First-principles data

AgInSnTeSe3 (P1) by HSE06 => cell volume V 214.9 Å³, number of atoms in the cell 7, volume per atom 30.69 Å³
BaSrPdAg (F-43m) by PBEsol => cell volume V 446.9 Å³, number of atoms in the cell 16
NiAs-type MgTe (P63/mmc, #194) by HSE06 => cell volume V (4 atoms) 104.3 Å³
AlB4N3P2 (Cm, #8) by HSE06 => cell volume V (20 atoms) 177.7 Å³, volume per atom 8.886 Å³
In4TiGe3O14 (P21/m, #11) by r²SCAN => cell volume V (44 atoms) 470.8 Å³
Ag2MgSiTe4 (I-4, #82) by r²SCAN => cell volume V (16 atoms) 500.3 Å³
Rb2LaNb2O7 (Cmcm) by r²SCAN => cell volume V 728.2 Å³, number of atoms in the cell 48
yttrium molybdenum nitride (YMoN3) (P21/m, #11) by HSE06 => cell volume V 152.1 Å³, number of formula units Z 2
Ag3InSn2 (P6/mmm) by PBEsol => cell volume V (6 atoms) 138.1 Å³
Li5NCl2 (Immm, #71) by r²SCAN => cell volume V 242.7 Å³, number of formula units Z 2, volume per atom 15.17 Å³
zirconium platinum antimonide (Zr3Pt4Sb4) (I-42m, #121) by r²SCAN => cell volume V (Z = 2) 510.4 Å³
copper indium telluride (CuInTe2) (R-3m, #166) by WC => cell volume V (hexagonal axes, Z = 3) 292.5 Å³, volume per atom 24.38 Å³
Cs2Sb2Al2O7 (P-3m1, #164) by PBEsol => cell volume V 251.5 Å³, number of atoms in the cell 13, volume per atom 19.35 Å³
GdIr2Ga2 intermetallic (P4/nmm, #129) by r²SCAN => cell volume V 181.0 Å³, number of atoms in the cell 10, volume per atom 18.10 Å³
cubic Li3Bi by HSEsol => cell volume V (Z = 4) 291.2 Å³, volume per atom 18.20 Å³
copper titanium fluoride (CuTiF6) (P-31c, #163) by SevenNet-l3i5 (machine-learned potential) => cell volume V (16 atoms) 204.1 Å³
tantalum nitride (TaN) (P63/mmc, #194) by PBE+rVV10L => cell volume V (Z = 2) 42.78 Å³, volume per atom 10.70 Å³
1T-NbTe2 (P-3m1, #164) by rVV10 => cell volume V 83.86 Å³, number of formula units Z 1, volume per atom 27.95 Å³
barium lead selenide (BaPbSe2) (P4/mmm, #123) by rSCAN => cell volume V 132.4 Å³, number of formula units Z 1
Cu3Au-type PtCu3 by PBEsol => cell volume V (Z = 1) 49.37 Å³
15R-ZnS by Stillinger-Weber (force field) => cell volume V (hexagonal axes, Z = 15) 592.5 Å³
SnGe3C8 (P3m1, #156) by GFN1-xTB (tight binding) => cell volume V 123.4 Å³, number of formula units Z 1
cesium strontium vanadium oxide (Cs4SrV2O8) (R-3m, #166) by PBE => cell volume V (hexagonal axes, Z = 3) 1110 Å³
CdHg2S3 (P3m1) by MACE-MPA-0+D3(BJ) (machine-learned potential) => cell volume V (Z = 1) 155.0 Å³